crystal	symmetry	theory	result	experimental value
lucabindiite (KAs₄O₆Cl)	-	r2SCAN+rVV10	shear elastic modulus 18.5 GPa; elastic modulus 49.4 GPa; Poisson's ratio 0.33; crystal density 3.76 g/cc; bulk modulus 36.7 GPa; universal elastic anisotropy index 20	-
VFe₃Ni₄	I4/mmm, #139	r²SCAN	shear elastic modulus 97.0 GPa; elastic modulus 249 GPa; Poisson's ratio 0.28; crystal density 8.34 g/cc; bulk modulus 192 GPa; universal elastic anisotropy index 1.6	-
SrNiH₃	Pm3̄m, #221	r²SCAN	shear elastic modulus 51 GPa; elastic modulus 129 GPa	-
Cs₂NiO₃	Cmcm, #63	r²SCAN	shear elastic modulus 13 GPa; elastic modulus 34 GPa	-
Th₅Si₆	Cmmm, #65	PBEsol	shear elastic modulus 47 GPa; elastic modulus 124 GPa	-
Ti₄VFe₃	P4/mmm, #123	r²SCAN	shear elastic modulus 93.9 GPa; elastic modulus 238 GPa; Poisson's ratio 0.27; crystal density 6.33 g/cc; bulk modulus 170 GPa; universal elastic anisotropy index 0.20	-
GeSi₂Se₆	C2/c, #15	r2SCAN+rVV10	shear elastic modulus 17.6 GPa; elastic modulus 43.4 GPa; Poisson's ratio 0.23; crystal density 4.28 g/cc; bulk modulus 26.5 GPa; universal elastic anisotropy index 1.9	-
PbNd₃MgSb₃O₁₄	R3̄m, #166	r²SCAN	shear elastic modulus 87 GPa; elastic modulus 221 GPa	-
MgAg₂Sb	P4/mmm, #123	r²SCAN	shear elastic modulus 22.6 GPa; elastic modulus 61.4 GPa; Poisson's ratio 0.36; crystal density 7.55 g/cc; bulk modulus 73.4 GPa; universal elastic anisotropy index 0.58	-
Sr₂ZrNb₄O₉	P4/mmm, #123	r²SCAN	shear elastic modulus 107 GPa; elastic modulus 271 GPa	-
MgPdPtSn	F4̄3m, #216	r²SCAN	shear elastic modulus 36.8 GPa; elastic modulus 102 GPa; Poisson's ratio 0.38; crystal density 11 g/cc; bulk modulus 140 GPa; universal elastic anisotropy index 3.7	-
Ti₈Sn₂C₃N₃	P3̄m1, #164	r²SCAN	shear elastic modulus 134 GPa; elastic modulus 328 GPa; Poisson's ratio 0.22; crystal density 5.98 g/cc; bulk modulus 197 GPa; universal elastic anisotropy index 0.01	-
Fe2Rh5Ge	P4/mmm	r²SCAN	shear elastic modulus 82 GPa; elastic modulus 221 GPa	-
Ti₄MoN₄	I4/m, #87	r²SCAN	shear elastic modulus 177 GPa; elastic modulus 436 GPa; Poisson's ratio 0.23; crystal density 6.10 g/cc; bulk modulus 274 GPa; universal elastic anisotropy index 0.16	-
FeOSe	P2₁/c, #14	r²SCAN	shear elastic modulus 43.3 GPa; elastic modulus 112 GPa; Poisson's ratio 0.30; crystal density 5.87 g/cc; bulk modulus 89.2 GPa; universal elastic anisotropy index 0.45	-
La₅Si₃N₉	Cmce, #64	r²SCAN	shear elastic modulus 79.6 GPa; elastic modulus 202 GPa; Poisson's ratio 0.27; crystal density 6.14 g/cc; bulk modulus 144 GPa; universal elastic anisotropy index 0.12	-
GdIn	P4/mmm, #123	r²SCAN	shear elastic modulus 22.5 GPa; elastic modulus 59.8 GPa; Poisson's ratio 0.33; crystal density 8.40 g/cc; bulk modulus 57.7 GPa; universal elastic anisotropy index 7.6	-
La3P2S	Immm	r2SCAN+rVV10	shear elastic modulus 48.4 GPa; elastic modulus 121 GPa; Poisson's ratio 0.25; crystal density 5.27 g/cc; bulk modulus 81.5 GPa; universal elastic anisotropy index 0.98	-
LiZn₂ScS₄	R3m, #160	r²SCAN	shear elastic modulus 22 GPa; elastic modulus 60 GPa	-
GaGeSe	P-3m1	r2SCAN+D4	shear elastic modulus 23 GPa; elastic modulus 58 GPa	-
ScTi₂B₂N₂	R3̄m, #166	r²SCAN	shear elastic modulus 218 GPa; elastic modulus 510 GPa	-
PdO₂	Pbcn, #60	r2SCAN+rVV10	shear elastic modulus 95 GPa; elastic modulus 250 GPa	-
Fe₃Si₂	R3̄m, #166	r²SCAN	shear elastic modulus 95 GPa; elastic modulus 236 GPa	-
K₂MnSe₂	Ibam, #72	r2SCAN+rVV10	shear elastic modulus 11 GPa; elastic modulus 28 GPa	-
BaAg4F12	Im-3m	r²SCAN	shear elastic modulus 27.2 GPa; elastic modulus 73.1 GPa; Poisson's ratio 0.35; crystal density 4.47 g/cc; bulk modulus 79.1 GPa; universal elastic anisotropy index 1.4	-
Tl2Al2Sb2O7	P-3m1	r²SCAN	shear elastic modulus 21.8 GPa; elastic modulus 57.3 GPa; Poisson's ratio 0.31; crystal density 5.82 g/cc; bulk modulus 41.9 GPa; universal elastic anisotropy index 3.5	-
Li₄CrCl₆F	R3m, #160	r2SCAN+U	shear elastic modulus 11 GPa; elastic modulus 28 GPa	-
ordered InSb₀.₂₅As₀.₇₅	P4̄3m, #215	r2SCAN+rVV10	shear elastic modulus 26.3 GPa; elastic modulus 68.1 GPa; Poisson's ratio 0.30; crystal density 5.63 g/cc; bulk modulus 55.6 GPa; universal elastic anisotropy index 0.63	-
Nb₂Se₃	C2/m, #12	r²SCAN	shear elastic modulus 40.4 GPa; elastic modulus 101 GPa; Poisson's ratio 0.24; crystal density 6.76 g/cc; bulk modulus 55.8 GPa; universal elastic anisotropy index 1.7	Nb2Se3 (Mo2S3 type, P21/m): density 7.012 g/cm³ (X-ray density, X-ray diffraction)
MgGeO2(OH)2	P21	r2SCAN+rVV10	shear elastic modulus 110 GPa; elastic modulus 266 GPa	-
TaVO4F2	P1	r²SCAN	shear elastic modulus 18 GPa; elastic modulus 42 GPa	-
V₂InC	P6₃/mmc, #194	r²SCAN	shear elastic modulus 112 GPa; elastic modulus 274 GPa	-